First-principles data

GGA-PBEsol run on Ga3InNAs3 [Amm2] finished: unit cell volume (16 atoms) = 332.4 Å³
PBE+D3(BJ) run on W2MoReS8 [P3m1] finished: unit cell volume = 206.4 Å³, number of formula units Z = 1, volume per atom = 17.20 Å³
SevenNet-0 (machine-learned potential) run on BaSrTi2O6 [P4/mmm] finished: unit cell volume (10 atoms) = 127.0 Å³
GGA-PBEsol run on BaSrTiSnO6 [I-4] finished: unit cell volume (Z = 2) = 258.5 Å³